Calculated properties

HISS predicts that C8 Hf3 Si5 [P3m1, trigonal] (using the Ti₃Si₅C₈ cell parameters) has a calculated electronic band gap of 1.58 eV.

DFT-r2SCAN predicts that Rh6 Sc5 Zr1 [Cmmm, orthorhombic] has a ρλ along the worst axis of 15.3 ×10⁻¹⁶ Ω m².

DFT-r2SCAN predicts that Pt2Cu5Ga [Pbam] has an intraband plasma frequency of 5.31 eV, an rms Fermi velocity ⟨v_F²⟩^(1/2) of 7.76 ×10⁵ m/s, a ρ0 × λ of 14.6 ×10⁻¹⁶ Ω m², a minimum plasma frequency of 5.01 eV, a max. plasma freq. of 5.77 eV and a product of resistivity and electron mean free path along the most favourable axis of 12.4 ×10⁻¹⁶ Ω m².

RPBE gives a C3 Nb2 Ti1(0 1 0) slab [Immm, orthorhombic] (remark: on (010), next to C and Ti) an activation barrier Ea for dissociating gaseous H₂ on the surface, calculated with the RPBE functional of 0.807 eV, a H₂ dissociation TS energy (RPBE) of 0.81 eV and a RPBE dissociative adsorption energy of H₂ (adjacent fragments) of 0.77 eV.

r²SCAN+rVV10 gives Al2 Ba1 S6 Sn1 [C2/c, monoclinic] an average partial charge on barium by Bader partitioning of 1.51 e, an average partial charge on aluminum by Bader partitioning of 2.35 e, an average partial charge on tin by Bader partitioning of 1.69 e and an average partial charge on sulfur by Bader partitioning of -1.32 e.

r²SCAN+rVV10 predicts that Ag2 Cs2 Se3 [C2/c, monoclinic] has an average volume per atom of 31.1 Å^3/atom.

DFT-r2SCAN predicts that Mo1 Ni4 Ti5 [P4/mmm, tetragonal] has an electric field gradient Vzz at Mo of 8.57 ×10²¹ V/m², an EFG asymmetry parameter η at the Mo site of 0.00, an absolute value of the nuclear quadrupole coupling constant of molybdenum of 4.56 MHz and a frequency of the uppermost Mo NQR line of 1.37 MHz.

DFT-r2SCAN gives Sb3 Sc4 Se1 [Cmmm, orthorhombic] (ε_biax = -0.5% in the (001) plane) a near-Fermi-level density of states (DOS, window half-width ≈ 0.2 eV) of 0.294 states/eV per atom, an elastic strain energy of 0.613 meV per atom and a mean in-plane stress σ∥ (positive = tensile) of -0.730 GPa.

DFT-HSE06 gives Mg_Sn× in In2 Mg1 O6 Sn1 [R3, rhombohedral] (40 atoms per supercell) a calculated maximum gap around the Fermi energy of 2.719 eV, a calculated HOMO-LUMO gap of 0.566 eV, a net μ_spin per cell of 2 μ_B and a largest local magnetic moment (spin contribution) of 0.412 μ_B.

r²SCAN+rVV10 gives the PtTe(0001)/Ta₂O₅(110) interface a closest atomic contact across the interface of 2.94 Å and an interfacial dipole of -0.72 eV.

r²SCAN+rVV10 predicts that C₁₀H₁₀Cl₂CuN₂ [P2₁/c, monoclinic] has a hole effective mass at 4 degrees from the crystallographic c direction of 7.8 m₀, a hole effective mass along the b axis of 21 m₀ and an effective mass of holes at 4° to the bc-plane normal of 34 m₀.

DFT-r2SCAN gives Hf4CuAg [P4/mmm] an orbital-resolved DOS at EF for Hf 5d (eV⁻¹ per Hf atom) of 0.42, an orbital-resolved DOS at EF for Cu 3d (eV⁻¹ per Cu atom) of 0.062 and an orbital-resolved DOS at EF for Ag 4d (eV⁻¹ per Ag atom) of 0.033.